Computed values

AlCaPdSi2 (space group I-4m2, no. 119); r²SCAN; unit cell volume 175.3 Å³; number of formula units Z 2; volume per atom 17.53 Å³
BiCa12NaSn4Te18 (space group P4/mmm, no. 123); r²SCAN; unit cell volume (36 atoms) 1176 Å³
AgPt (space group R-3m, no. 166); r²SCAN; unit cell volume (hexagonal axes) 192.2 Å³; number of atoms in the cell 12
ClHgTl (space group P4/nmm, no. 129); DFT-LDA; unit cell volume 159.5 Å³; number of atoms in the cell 6; volume per atom 26.58 Å³
AsCr6N2P (space group I-42m, no. 121); HSE12 (remark: doubtful); unit cell volume (Z = 2) 232.8 Å³
Ag2MgZn (space group Fm-3m, no. 225); DFT-LDA; unit cell volume 248.3 Å³; number of formula units Z 4
Ga2Ge (space group I4/mcm, no. 140); MACE-MPA-0 (machine-learned potential); unit cell volume (Z = 4) 239.0 Å³
Cs2ZrCl4Br2 (space group C2/m); PET-OMAD-S (machine-learned potential); unit cell volume 571.2 Å³; number of formula units Z 2